Calculated properties

r2SCAN predicts that the Vac$_{\mathrm{As}}^{0}$ defect (next to 2 Hf, 3 La and 1 Zn) in monoclinic HfZnLaAs$_{3}$ (#11) (24-atom cell) has a mean density of states in a window of roughly ±0.4 eV centred on E$_{F}$ of 0.169 states/eV per atom.

r2SCAN+D3(BJ) gives the N$_{\mathrm{i}}^{0}$ defect in rhombohedral Hf$_{2}$Te$_{3}$ (#148) (30-atom cell) a mean density of states in a window of roughly ±0.4 eV centred on E$_{F}$ of 0.405 states/eV per atom.

r2SCAN+D3(BJ)-ATM predicts that the Vac$_{\mathrm{Hf}}^{0}$ defect in monoclinic ordered Hf$_{0.5}$Zr$_{0.5}$AsS (#5) (30-atom cell) has a mean density of states in a window of roughly ±0.4 eV centred on E$_{F}$ of 0.258 states/eV per atom.

r2SCAN gives orthorhombic Al$_{6}$VTa (#65) (-1% biaxial strain in the (010) plane) a mean density of states in a window of roughly ±0.4 eV centred on E$_{F}$ of 0.194 states/eV per atom, an E(ε) − E(0) of 3.483 meV per atom and a mean biaxial stress (tension positive) of -3.725 GPa.